| Compound | Space group | Theory | Remark | Result |
|---|---|---|---|---|
| 6H hexagonal perovskite Ba3Cr2MoO9 | - | r2SCAN+U | - | E_hull 0.0 meV/atom; mass density 6.37 g cm⁻³ |
| Ba2SrSb2 | P-3m1 | r2SCAN+rVV10 | - | E_hull 55 meV/atom; energy of cohesion 3.63 eV atom⁻¹; mass density 4.76 g cm⁻³; formation energy per atom including spin-orbit coupling -1.233 eV atom⁻¹ |
| Ag6(TeO6)(O2) | R-3 | r2SCAN | - | E_hull 42 meV/atom; energy of cohesion 3.19 eV atom⁻¹; mass density 7.20 g cm⁻³; formation energy per atom including spin-orbit coupling -0.372 eV atom⁻¹ |
| RbCdAsO4 | P21/m | r2SCAN | - | E_hull 26 meV/atom; energy of cohesion 3.90 eV atom⁻¹; mass density 4.71 g cm⁻³ |
| Tl3PbI5 | P212121 | r2SCAN+rVV10 | - | E_hull 4 meV/atom; energy of cohesion 2.67 eV atom⁻¹; mass density 6.99 g cm⁻³; formation energy per atom including spin-orbit coupling -0.645 eV atom⁻¹ |
| C10H10N4NiS4 | C2/c | r2SCAN+rVV10 | - | E_hull 249 meV/atom; energy of cohesion 4.70 eV atom⁻¹; mass density 1.74 g cm⁻³ |
| C12H9Cl5FeN3P3 | P21/m | r2SCAN+rVV10 | - | E_hull 311 meV/atom; energy of cohesion 4.69 eV atom⁻¹; mass density 1.88 g cm⁻³ |
| Na4Si2S5 | P-1 | r2SCAN | - | E_hull 0.0 meV/atom; energy of cohesion 3.78 eV atom⁻¹; mass density 2.18 g cm⁻³ |
| LiPrTiO4 | P4/nmm | r2SCAN | 4f levels left out | E_hull 10 meV/atom; mass density 5.09 g cm⁻³ |
| Rb2BaPu2O7 | I4/mmm | r2SCAN+U | - | E_hull 0.0 meV/atom; mass density 7.04 g cm⁻³ |
| Na3Ca2PaO6 | C2/m | r2SCAN | - | E_hull 0.0 meV/atom; energy of cohesion 5.48 eV atom⁻¹; mass density 4.72 g cm⁻³; formation energy per atom including spin-orbit coupling -2.925 eV atom⁻¹ |
| BrCl | Cmcm | r2SCAN+rVV10 | - | E_hull 0.0 meV/atom; energy of cohesion 1.53 eV atom⁻¹; mass density 3.41 g cm⁻³ |